Simulation summary

C13H16N2O4 (P-1) | HSE06 | calculated band gap 2.68 eV